Computed values

TlCuMnCl6 [C2, monoclinic] by r2SCAN+U+rVV10 → ΔH_f -1.04 eV per atom
Mo2SeS3 [P3m1, trigonal] by r2SCAN+D4 → ΔH_f -0.93 eV per atom
TiFeB2 [Amm2, orthorhombic] by GGA-PBEsol → ΔH_f -0.69 eV per atom
Cd2HgZnS4 [P-4m2, tetragonal] by PET-MAD-S 1.6 (machine-learned potential) → ΔH_f -0.71 eV per atom
BaFe2Se3 [Pnma, orthorhombic] by AM05 → ΔH_f -0.83 eV per atom
Y4N2S2Se [C2/m, monoclinic] by r2SCAN+SOC (remark: doubtful: it includes the strain energy of another functional's geometry) → ΔH_f -2.20 eV per atom
CaTiP2O6 [P-3m1] by r2SCAN+U → ΔH_f -2.55 eV per atom
SrNb2Ir2 [I4/mmm, tetragonal] by r²SCAN → ΔH_f -0.49 eV per atom